Computed values

With r²SCAN+SOC, we obtain for CoS (cobalt(II) sulfide) (No. 176) an orbital contribution to the Co magnetic moment with spins oriented along the c axis of 0.064 μB and a μ_orb of Co (spins ∥ a) of 0.065 μB.
With r²SCAN+SOC, we obtain for CrMn2Co (No. 123) an orbital contribution to the Co magnetic moment with spins oriented along the c axis of 0.046 μB and a μ_orb of Co (spins ∥ a) of 0.046 μB.
Calculations on La12Co6Bi (No. 204) with r²SCAN+SOC yield a La orbital magnetic moment (spin quantization axis along b) of -0.002 μB, an orbital contribution to the La magnetic moment with spins oriented along the c axis of -0.002 μB and an orbital contribution to the Co magnetic moment with spins oriented along the c axis of 0.039 μB.
With r²SCAN+SOC, we obtain for half-Heusler MnCoSb (No. 216) a μ_orb of Mn (spins ∥ a) of 0.020 μB and a μ_orb of Co (spins ∥ a) of 0.074 μB.
With r²SCAN+SOC, we obtain for Cr3SeI4Cl3 (No. 156) an orbital contribution to the Cr magnetic moment with spins oriented along the c axis of 0.019 μB and a μ_orb of Cr (spins ∥ a) of 0.017 μB.
With r²SCAN+SOC, we obtain for V3Ir4Al8 (No. 221) a μ_orb of V (spins ∥ a) of 0.028 μB.
Calculations on Cr3SBr7 (P3m1) with r²SCAN+SOC yield an orbital contribution to the Cr magnetic moment with spins oriented along the c axis of 0.007 μB and a μ_orb of Cr (spins ∥ a) of 0.006 μB.
With r²SCAN+SOC, we obtain for CaCo2In5 (Immm) an orbital moment μL of Co for spins parallel to [0 1 −0.43] of 0.120 μB and a μ_orb of Co (spins ∥ a) of 0.100 μB.
Calculations on CuMnHfSe4 (Imma) with r²SCAN+SOC yield an orbital contribution to the Cu magnetic moment with spins oriented along the c axis of 0.006 μB and an orbital contribution to the Hf magnetic moment with spins oriented along the c axis of -0.004 μB.
With r²SCAN+SOC, we obtain for FeBi2 (I4/mcm) an orbital contribution to the Fe magnetic moment with spins oriented along the c axis of 0.139 μB and a Fe orbital magnetic moment (spin quantization axis along [1 −1 0]) of 0.150 μB.
Calculations on TiCoNiGe (No. 119) with r²SCAN+SOC yield an orbital contribution to the Co magnetic moment with spins oriented along the c axis of 0.037 μB, an orbital contribution to the Ni magnetic moment with spins oriented along the c axis of 0.022 μB, a μ_orb of Ti (spins ∥ a) of -0.007 μB and a μ_orb of Ni (spins ∥ a) of 0.011 μB.
Calculations on Ba2LuFeO6 (No. 225) with r²SCAN+SOC yield an O orbital magnetic moment (spin quantization axis along [1 1 −1]) of 0.002 μB and an O orbital magnetic moment (spin quantization axis along [1 −1 0]) of 0.002 μB.
Calculations on TiCo4Si2 (No. 136) with r²SCAN+SOC yield an orbital contribution to the Co magnetic moment with spins oriented along the c axis of 0.061 μB and a μ_orb of Co (spins ∥ a) of 0.052 μB.
With r²SCAN+SOC, we obtain for CuAs2O4 (P42/mbc) an orbital contribution to the Cu magnetic moment with spins oriented along the c axis of 0.026 μB and a μ_orb of Cu (spins ∥ a) of 0.053 μB.
With r²SCAN+SOC, we obtain for K2CrSnF6 (No. 12) an orbital moment μL of Cr for spins parallel to [0.78 0 1] of -0.036 μB and a Cr orbital magnetic moment (spin quantization axis along b) of -0.011 μB.
With r²SCAN+SOC, we obtain for Sc3Co2Ag (No. 123) an orbital contribution to the Co magnetic moment with spins oriented along the c axis of 0.041 μB and a μ_orb of Co (spins ∥ a) of 0.044 μB.